According to r²SCAN, Ti2MnAl in P4/mmm has a magnetic moment of 0.00 Bohr magnetons per atom.
At the HSE level, Zr on Nd's site in Na3NdSc2Te6 in C2/m (remark: 4f levels left out) shows a (+1/0) thermodynamic transition level above the valence band edge of 1.08 eV and a (+1/0) thermodynamic transition level below the conduction band edge of 0.44 eV.
At the DFT-LDA level, Ti3O in R-3c shows a lowest optical phonon frequency at Γ (imaginary shown as negative) of 154.8 1/cm.
According to HSE, Zn2Ga3AlO8 in R-3m (-1.5% biaxial strain in the (0001) plane) has a calculated minimum direct band gap of 5.012 eV.
At the r²SCAN level, Ag3Au3In2 in Pmmm shows a DOS at the Fermi level of 0.28 per eV per atom.
At the r²SCAN level, C14 HfAl2 shows a transport spin polarization (negative if minority spins dominate) of 0.00 %, a minimum directional plasma frequency of 2.06 eV, a maximum plasma frequency over all directions of 2.29 eV, a ρλ figure of merit of 40.8 10⁻¹⁶ Ω m², a resistivity–mean free path product along the most favorable axis of 40.6 10⁻¹⁶ Ω m² and a (ρλ)_max (worst axis) of 41.0 10⁻¹⁶ Ω m².
At the r²SCAN level, Co2PtSi2 in P4/mbm shows a DOS at the Fermi level of 0.43 per eV per atom.
At the r²SCAN+rVV10 level, Tm2GeI2 in R-3m shows a 5d-projected electron count per Tm site in the occupied bands of 1.9, a 4s-projected electron count per Ge site in the occupied bands of 1.3, a centre of gravity of the occupied Ge 4s states with respect to the top of the valence band of -7.83 eV, a 4p-projected electron count per Ge site in the occupied bands of 3.4, a centre of gravity of the occupied Ge 4p states with respect to the top of the valence band of -1.32 eV and a 5p-projected electron count per I site in the occupied bands of 5.2.
At the r²SCAN level, the (11-20) surface of Cd2Hg2SSe3 in P3m1 (6.4 Å film) shows an E_vac − E_CBM of 4.18 eV.
According to r²SCAN, MgBe2O3 in Imm2 (temperature: 300) has a κL,c(300 K) from DFT (r2SCAN) + phonon BTE of 39.06 W/m-K.
According to r²SCAN+rVV10, C14H4N2O8Zn2 in P42/mnm has a mean atoms-in-molecules (AIM) basin volume for Zn of 10.1 Å^3, a mean atoms-in-molecules (AIM) basin volume for C of 8.7 Å^3, a mean atoms-in-molecules (AIM) basin volume for O of 17.4 Å^3, a mean atoms-in-molecules (AIM) basin volume for N of 12.3 Å^3 and a mean atoms-in-molecules (AIM) basin volume for H of 6.0 Å^3.
According to r²SCAN, the 193Ir Mössbauer parameters of Ni9IrGe2 in P4/mmm has an Ir isomer shift relative to Ir metal of 0.94 mm/s.
According to r²SCAN, Gd2Si2O7 in Pnma has a √⟨u²⟩ per Cartesian component for Gd at 0 K of 0.032 Å, a √⟨u²⟩ per Cartesian component for Si at 0 K of 0.040 Å and a √⟨u²⟩ per Cartesian component for O at 0 K of 0.057 Å.
According to r²SCAN, Sc2Ga3Al3 in Pmmm has a principal EFG component Vzz at the Sc site of 0.06 ×10²¹ V/m², a scandium electric field gradient (EFG) asymmetry parameter of 0.44, a magnitude of CQ(Sc) of 0.299 MHz and a Sc NQR frequency ν_NQR (highest line) of 0.063 MHz.
According to r²SCAN+rVV10 with the gap of G₀W₀@r²SCAN, with independent particles, In3GaSb4 in P-43m (gap: G0W0, wavelength: 365, period: 100, width: 30, height: 150) has an index of refraction of the film at 365 nm of 4.02 and a k (film, λ = 365 nm) of 1.98.
According to GGA-PBEsol, GaAl2Sb3 in P3m1 (at 2 GPa) has a lowest optical phonon frequency at Γ (imaginary shown as negative) of 40.55 1/cm, a Tr(κL)/3 at 300 K of 29.21 W/m-K, a 300 K lattice thermal conductivity (LTC) transverse to the c axis of 30.16 W/m-K, a κL along the c axis at 300 K of 27.31 W/m-K and a mean phonon thermal conductivity κph at 300 K, excluding phonon-isotope scattering of 29.79 W/m-K.
At the r²SCAN+rVV10 level, Cu2CdGeTe3S in Cm shows a shear modulus G of 23.6 GPa, an E of 62.6 GPa, a negative ratio of transverse to axial strain of 0.32, a theoretical density of 5.85 g/cm3, a K of 59.3 GPa and a universal elastic anisotropy (AU) of 0.85.
According to r²SCAN, Y2Ir4ZnSi3 in P-4m2 has a PDOS(EF) of yttrium 4d orbitals per eV per atom of Y of 0.95, a PDOS(EF) of iridium 5d orbitals per eV per atom of Ir of 0.48, a PDOS(EF) of zinc 3d orbitals per eV per atom of Zn of 0.026 and a PDOS(EF) of silicon 3p orbitals per eV per atom of Si of 0.53.
According to r²SCAN+rVV10, Ba2IrN in P4/mmm has a bare plasma frequency ωpl of 3.71 eV, a root mean square (RMS) electron velocity on the Fermi surface of 4.59 ×10⁵ m/s, a ρ·λ of 18.7 ×10⁻¹⁶ Ω m², a minimum plasma energy ħω_p of 2.49 eV, a maximum plasma frequency of 5.37 eV and a resistivity × MFP along the best axis of 10.4 ×10⁻¹⁶ Ω m².
According to r²SCAN+rVV10, Nb3Rh2As2 in Pmc21 has a theoretical density of 9.56 g/cm3, a decomposition energy (negative if stable) of 89 meV/atom, an E_coh of 6.06 eV/atom and a N(EF) of 0.68 per eV per atom.
According to r²SCAN+U, Fe10O11 in P-1 has a dE_g/dP of -7.1 meV/GPa, a calculated band gap volume deformation potential of 1.17 eV, a volume scaling exponent of the magnetic moment of 0.12 and a K of 166 GPa.
At the r²SCAN+rVV10 level, TiSi2(001) [Cmcm]/ScVO4(101) shows a closest atomic contact across the interface of 1.76 Å and an interface dipole barrier of 0.95 eV.
According to r²SCAN, RhPtSn2 in P-3m1 has a 4d-projected electron count per Rh site in the occupied bands of 8.5, a band center ε_4d − EF of occupied Rh states of -2.55 eV, a 5d-projected electron count per Pt site in the occupied bands of 9.0, a band center ε_5d − EF of occupied Pt states of -3.72 eV, a 5s-projected electron count per Sn site in the occupied bands of 1.4 and a band center ε_5s − EF of occupied Sn states of -7.70 eV.
According to vdW-DF-C09, Zr3CuAs in Cmcm (remark: doubtful: it includes the strain energy of another functional's geometry) has a ΔHf of -0.42 eV/atom.